According to DFT (r2SCAN), hexagonal PrMgPt (P-62m) (remark: 4f levels left out) has an energy above hull of 0.0 meV/atom, a states at Fermi level of 0.79 per eV per atom, an unenhanced Sommerfeld coefficient of 5.58 mJ/(mol K²), a density of 8.68 g/cm³ and a formation energy with spin-orbit coupling of -0.924 eV/atom.
According to DFT (r2SCAN), rhombohedral Mg4ScNb3N8 (R-3m) has an energy above hull of 57 meV/atom, a cohesive energy of 5.62 eV/atom, a states at Fermi level of 0.23 per eV per atom, an unenhanced Sommerfeld coefficient of 8.6 mJ/(mol K²) and a density of 5.25 g/cm³.
According to DFT (r2SCAN), cubic MgNbNiIr (F-43m) has an energy above hull of 37 meV/atom, a cohesive energy of 5.37 eV/atom, a states at Fermi level of 0.08 per eV per atom, an unenhanced Sommerfeld coefficient of 0.80 mJ/(mol K²), a density of 10.27 g/cm³ and a formation energy with spin-orbit coupling of -0.383 eV/atom.
At the DFT (r2SCAN) level, Ti6PdAl (C2/m) shows an energy above hull of 83 meV/atom, a cohesive energy of 4.71 eV/atom, a states at Fermi level of 0.86 per eV per atom, an unenhanced Sommerfeld coefficient of 16.32 mJ/(mol K²) and a density of 5.29 g/cm³.
At the r²SCAN+rVV10 level, orthorhombic Ba2ZnSbSe5 (Cmc21) shows an energy above hull of 68 meV/atom, a cohesive energy of 3.80 eV/atom, a states at Fermi level of 0.36 per eV per atom, an unenhanced Sommerfeld coefficient of 7.65 mJ/(mol K²), a density of 5.55 g/cm³ and a formation energy with spin-orbit coupling of -1.303 eV/atom.
According to DFT (r2SCAN), LaAu11Ga (C2/m) has an energy above hull of 20 meV/atom, a cohesive energy of 3.69 eV/atom, a states at Fermi level of 0.29 per eV per atom, an unenhanced Sommerfeld coefficient of 9.0 mJ/(mol K²), a density of 15.88 g/cm³ and a formation energy with spin-orbit coupling of -0.281 eV/atom.
According to DFT (r2SCAN), Sc4SiSe2S (P2/m) has an energy above hull of 13 meV/atom, a cohesive energy of 5.28 eV/atom, a states at Fermi level of 0.38 per eV per atom, an unenhanced Sommerfeld coefficient of 7.20 mJ/(mol K²) and a density of 4.17 g/cm³.
According to DFT (r2SCAN), tetragonal Sr2MgIr4Sn3 (P-4m2) has an energy above hull of 25 meV/atom, a cohesive energy of 4.87 eV/atom, a states at Fermi level of 0.38 per eV per atom, an unenhanced Sommerfeld coefficient of 8.9 mJ/(mol K²), a density of 10.1 g/cm³ and a formation energy with spin-orbit coupling of -0.490 eV/atom.
At the r²SCAN+rVV10 level, monoclinic KCuMnTe3 (P21/m) shows an energy above hull of 35 meV/atom, a cohesive energy of 3.23 eV/atom, a states at Fermi level of 0.47 per eV per atom, an unenhanced Sommerfeld coefficient of 6.60 mJ/(mol K²), a density of 5.33 g/cm³ and a formation energy with spin-orbit coupling of -0.554 eV/atom.
According to DFT (r2SCAN), Co4PdPt5 (P4/mmm) has an energy above hull of 1 meV/atom, a cohesive energy of 5.28 eV/atom, a states at Fermi level of 0.73 per eV per atom, an unenhanced Sommerfeld coefficient of 17.1 mJ/(mol K²), a density of 15.98 g/cm³ and a formation energy with spin-orbit coupling of -0.124 eV/atom.
At the DFT (r2SCAN) level, monoclinic La3Ag4In2 (C2/m) shows an energy above hull of 38 meV/atom, a cohesive energy of 3.54 eV/atom, a states at Fermi level of 0.76 per eV per atom, an unenhanced Sommerfeld coefficient of 16.20 mJ/(mol K²) and a density of 7.71 g/cm³.
According to DFT (r2SCAN), orthorhombic LaCu2Au10 (Fmmm) has an energy above hull of 9 meV/atom, a cohesive energy of 3.81 eV/atom, a states at Fermi level of 0.31 per eV per atom, an unenhanced Sommerfeld coefficient of 9.5 mJ/(mol K²), a density of 15.65 g/cm³ and a formation energy with spin-orbit coupling of -0.276 eV/atom.